## La<sub>3</sub>BiSb<sub>2</sub> (Immm, orthorhombic)
r2SCAN+rVV10 results
E<sub>f</sub>: -1.4 eV per atom

## Cr6RuSi (Pm-3)
r²SCAN results
logarithmic volume derivative of the magnetic moment: 3.54
bulk modulus under hydrostatic loading: 120 GPa

## CaCuOTe (P4/nmm, tetragonal)
r²SCAN results
volume: 23 Å3/atom

## Ba<sub>2</sub>Pd<sub>3</sub>In<sub>6</sub> (P-62m, hexagonal)
r²SCAN results
average Bader charge of Ba: 1.27 e
average Bader charge of Pd: -0.93 e
average Bader charge of In: 0.04 e

## Ba<sub>2</sub>Ag<sub>4</sub>In<sub>5</sub> (Fmmm, orthorhombic)
r²SCAN results
E<sub>f</sub>: -0.3 eV per atom

## Tl3Sm2TmSe6 (C2/m, monoclinic)
r2SCAN+rVV10 results
electron effective mass along a direction 2° from [100]: 0.52 m_0
m<sub>e</sub>*[010]: 0.64 m_0
electron effective mass at 2° from the normal to the ab plane: 4.3 m_0

## Cd<sub>0.5</sub>Zn<sub>0.5</sub>Se/Zn<sub>0.375</sub>Cd<sub>0.1875</sub>Mg<sub>0.4375</sub>Se interface, pseudomorphic on InP(001)
HSE06 + SOC results
electron barrier from Cd0.5Zn0.5Se into Zn0.375Cd0.1875Mg0.4375Se: 0.450 eV
hole barrier from Cd0.5Zn0.5Se into Zn0.375Cd0.1875Mg0.4375Se: 0.319 eV
theoretical band gap of Cd0.5Zn0.5Se: 1.75 eV
theoretical band gap of Zn<sub>0.375</sub>Cd<sub>0.1875</sub>Mg<sub>0.4375</sub>Se: 2.52 eV

## Ca<sub>3</sub>IrO<sub>6</sub> (P2<sub>1</sub>/c, monoclinic), (10-1) surface, O termination above O
r²SCAN results
occupied surface-state level above the bulk VBM: 0.48 eV
mean in-plane tensile surface stress: -0.5 N/m

## Pd<sub>4</sub>Ni, (001) thin film, thickness ≈ 9 Å, indexed as {100} in the underlying cubic cell, Li substituted for the outermost Pd
SCAN+rVV10 results
theoretical bandgap energy: 0.0 eV

## As<sub>2</sub>Te<sub>2</sub>S (R-3m, rhombohedral)
r2SCAN+rVV10 results
area-normalized exfoliation energy: 20.7 meV/Å²
E<sub>exf</sub> per atom: 55 meV atom⁻¹
monolayer ionization potential: 5.06 eV

## MgGa<sub>6</sub>Sn (P4/mmm, tetragonal)
r²SCAN results
d<sub>NN</sub>(Ga–Ga): 2.91 Å
shortest Ga–Sn distance: 2.91 Å
shortest Mg–Ga distance: 2.91 Å

## Cu<sub>10</sub>Zn<sub>4</sub>FeGe<sub>5</sub>S<sub>20</sub> (C2, monoclinic)
r²SCAN results
pressure coefficient of the band gap dE_g/dP: -5.9 meV/GPa
theoretical volume deformation potential of the band gap a<sub>V</sub>: 0.49 eV
logarithmic volume derivative of the magnetic moment: 0.12
bulk modulus under hydrostatic loading: 83.3 GPa

## VB<sub>3</sub> (R-3m, rhombohedral), (0001) surface, B termination above B and V
r²SCAN results
outward relaxation of surface B atoms relative to the slab center: -0.16 Å

## a-(HfO2)0.69(La2O3)0.149(TiO2)0.161
r2SCAN+rVV10 results
remark: a learned potential made the glass
density: 7.857 g/cc
tensile modulus: 123.584 GPa
mean number of nearest neighbours around a cation: 6.471
mean nearest-neighbour bond distance: 2.204 Å
ΔE<sub>f</sub>: -3.704 eV per atom

## LaSn (Cmmm, orthorhombic)
r²SCAN results
bulk resistivity times mean free path along the axis where the product is largest: 25.3 ×10⁻¹⁶ Ω m²

## Sn<sub>2</sub>Te<sub>5</sub> (C2/m, monoclinic), (20-1) surface, Te termination above Te and Sn
r2SCAN+rVV10 results
surface energy: 0.3 J/m2

## Zn<sub>3</sub>Al<sub>2</sub>Se<sub>6</sub> (R3, rhombohedral)
r²SCAN results
in-plane electron effective mass m*<sub>ab</sub>: 0.19 m_0
m<sub>e</sub>* along c: 0.17 m_0

## P63/mmc GaSe(0001) on P-3m1 SrMg2Bi2(0001)
r2SCAN+rVV10 results
ideal work of separation: 0.27 J/m2
shortest interfacial contact distance: 3.03 Å

## AlGeO<sub>3</sub> (P-31m, trigonal), valence-band holes
r2SCAN + SOC results
S (900 K, doping 1e+18 cm⁻³): 696 uV/K
S (900 K, doping 1e+19 cm⁻³): 498 uV/K
S (900 K, doping 1e+20 cm⁻³): 308 uV/K
S (900 K, doping 1e+21 cm⁻³): 156 uV/K

## LaPSe4 (P21/m)
HSE06 results
theoretical smallest direct gap: 2.15 eV
bandgap calculated with spin–orbit coupling (SOC): 2.09 eV

## YMgCrS<sub>4</sub> (Imma, orthorhombic)
r²SCAN results
root-mean-square displacement of Y along one axis at 298 K: 0.099 Å
root-mean-square displacement of Mg along one axis at 298 K: 0.102 Å
root-mean-square displacement of Cr along one axis at 298 K: 0.084 Å
root-mean-square displacement of S along one axis at 298 K: 0.093 Å

## La<sub>2</sub>Pd<sub>4</sub>Sb<sub>3</sub>As (P-4m2, tetragonal)
r²SCAN results
orbital-resolved DOS at E<sub>F</sub> for La 5d (eV⁻¹ per La atom): 0.38
orbital-resolved DOS at E<sub>F</sub> for La 4f (eV⁻¹ per La atom): 0.10
orbital-resolved DOS at E<sub>F</sub> for Pd 4d (eV⁻¹ per Pd atom): 0.23
orbital-resolved DOS at E<sub>F</sub> for Sb 5s (eV⁻¹ per Sb atom): 0.026
orbital-resolved DOS at E<sub>F</sub> for Sb 5p (eV⁻¹ per Sb atom): 0.34
orbital-resolved DOS at E<sub>F</sub> for As 4s (eV⁻¹ per As atom): 0.043

## LaPd<sub>2</sub>Pt<sub>3</sub> (P6/mmm, hexagonal)
r²SCAN results
DOS at the Fermi level (SOC included): 0.73 per eV per atom

## CaAu<sub>4</sub>Al<sub>8</sub> (I4/mmm, tetragonal)
r²SCAN results
theoretical bandgap energy: 0.0 eV

## BaSr<sub>2</sub>GaO<sub>4</sub>F (I4/mcm, tetragonal), F vacancy
DD-RSH-CAM results
ε(0/+) − E<sub>v</sub>: 4.72 eV
E<sub>c</sub> − ε(0/+): 2.71 eV
ε(−/0) − E<sub>v</sub>: 6.17 eV
E<sub>c</sub> − ε(−/0): 1.25 eV

## CoSi2Al6 (P-62m)
r²SCAN results
electron-phonon resistivity at 300 K: 12 μΩ-cm

## Ag<sub>3</sub>As<sub>11</sub> (Cm, monoclinic), (001) in-plane biaxial strain of +2%, no out-of-plane cell relaxation
MACE-MPA-0 (machine-learned potential) results
minimum optical phonon frequency ω<sub>min</sub> at the Γ point (imaginary modes negative): 42.05 cm^-1

## Ti<sub>2</sub>AgAl<sub>3</sub> (R-3m, rhombohedral)
r²SCAN results
free-carrier plasma energy without interband screening: 3.28 eV
smallest principal Drude plasma energy ħω_p: 3.12 eV
lowest-energy plasmon: 16.84 eV
−Re(ε)/Im(ε) at a wavelength of 633 nm: 0.08
total solar absorptance of an opaque surface: 45 %
light transmittance τ<sub>v</sub> of a 10 nm layer: 27 %

## Ca<sub>2</sub>LaMgN (P4/mmm, tetragonal)
r2SCAN+rVV10 results
electronic density of states at the Fermi level N(E<sub>F</sub>): 0.44 per eV per atom

## C<sub>17</sub>H<sub>17</sub>NO (P2<sub>1</sub>, monoclinic)
r2SCAN+rVV10 results
E above hull: 154 meV atom⁻¹
atomization energy per atom: 5.04 eV per atom
density: 1.29 g/cc

## Nb<sub>2</sub>Ga<sub>3</sub>Al<sub>3</sub> (P-4m2, tetragonal)
r²SCAN results
electronic density of states at the Fermi level N(E<sub>F</sub>): 0.15 per eV per atom

## strontianite (strontium carbonate), valence-band holes
r2SCAN + SOC results
S (600 K, doping 1e+18 cm⁻³): 773 uV/K
S (600 K, doping 1e+19 cm⁻³): 574 uV/K
S (600 K, doping 1e+20 cm⁻³): 376 uV/K
S (600 K, doping 1e+21 cm⁻³): 181 uV/K